Computed values

r2SCAN predicts that Ba1 Ga1 O6 Ra1 Ta1(111) (F-43m) has a specific surface energy of 1.22 J/m².